DFT results

Q: What does r2SCAN give for Ti4Pd15Au (P4/mmm)?
A: The average interband ε$_{2}$ from 800 to 2500 nm is 34.2, the mean absorption cross section per unit volume of a small sphere in water at wavelengths from 700 to 1350 nm is 2.2 μm² per μm³ and the mean absorption cross section per unit volume of a small sphere in water at wavelengths from 400 to 700 nm is 8.7 μm² per μm³.